formula  space group  method  result
CoNiCu2  P4mm  GGA-PBE  cell volume V (Z = 1) 45.53 Å³; volume per atom 11.38 Å³
TlMgInCl6  P312  r²SCAN  cell volume V 263.8 Å³; number of atoms in the cell 9; volume per atom 29.32 Å³
MoW3S6  Pm  SOGGA11  cell volume V 161.4 Å³; number of formula units Z 1; volume per atom 16.14 Å³
GaAlBSb3  Cm  r²SCAN  cell volume V (Z = 2) 302.6 Å³
Ti5Co2  C2/c  r²SCAN  cell volume V 427.0 Å³; number of formula units Z 4; volume per atom 15.25 Å³
cubic germanium(II) telluride  -  LDA  cell volume V 204.1 Å³; number of atoms in the cell 8
magnesium fluorozirconate (MgZrF6)  R-3  r²SCAN+rVV10  cell volume V (hexagonal axes) 327.6 Å³; number of formula units Z 3
V2Si  Pnma  r²SCAN  cell volume V 159.6 Å³; number of atoms in the cell 12
tetragonal barium dicarbide  I4/mmm  r²SCAN  cell volume V 138.8 Å³; number of formula units Z 2
Fe3CoPt2  C2/m  SevenNet-0 (machine-learned potential)  cell volume V (Z = 2) 155.1 Å³
platinum cobalt oxide delafossite  -  r²SCAN  cell volume V (hexagonal axes) 122.8 Å³; number of atoms in the cell 12
cementite (triiron carbide)  -  r²SCAN  cell volume V 154.6 Å³; number of atoms in the cell 16
Mo3Ru3Ge2Si  P-6  LDA  cell volume V 127.8 Å³; number of atoms in the cell 9
BiSc4Se3  Pmmm  r²SCAN  cell volume V (Z = 1) 176.8 Å³
Nb3Te  Pm-3n  LDA  cell volume V 140.0 Å³; number of atoms in the cell 8
C14H10Br4FeS9  P-1  BEEF-vdW  cell volume V (76 atoms) 1380 Å³
CaCo2Ge2  I4/mmm  HSE  cell volume V 158.6 Å³; number of formula units Z 2
Ge2Si3  Imm2  GGA-PBEsol  cell volume V 420.2 Å³; number of formula units Z 4
RhAuSn2  P-3m1  GGA-PBEsol  cell volume V 81.20 Å³; number of formula units Z 1; volume per atom 20.30 Å³
rubidium bismuth double molybdate (RbBiMo2O8)  C2/c  r²SCAN+rVV10  cell volume V (48 atoms) 807.8 Å³; volume per atom 16.83 Å³
Hf5Ga  Cmmm  PET-MAD-S 1.6 (machine-learned potential)  cell volume V (12 atoms) 248.4 Å³
Ta4GaTe2Se2S4  Imm2  PET-MAD-S 1.6 (machine-learned potential)  cell volume V (Z = 2) 600.1 Å³
Ni2AgRu4  Imm2  PET-OMat-S (machine-learned potential)  cell volume V 190.1 Å³; number of formula units Z 2
Fe4ZnGa3  R-3m  HSE  cell volume V (hexagonal axes) 327.6 Å³; number of formula units Z 3